Simulation summary

1. BeNi3O4 [R3m], (10-17) facet: r2SCAN (remark: may be polar) specific surface energy 0.95 J/m^2